Computed values

| formula | symmetry | functional | result |
|---|---|---|---|
| PbFI on HfSe2 | - | r2SCAN+rVV10 | binding energy 11.39 meV/Å²; spacing 3.613 Å |
| 1T-CrTe2 | P-3m1 | optB88-vdW | volume 26.1 Å³ per atom |